We ran PET-OMat-S (machine-learned potential) on monoclinic NiAgRuCu$_2$Al$_5$ (space group Cm) (remark: doubtful: the cell and its end members may not have kept one structure) and found that its ΔH$_{mix}$ relative to NiAg$_2$Cu$_2$Al$_5$ (Cm) and NiRu$_2$Cu$_2$Al$_5$ (Cm) is -15.82 meV per atom.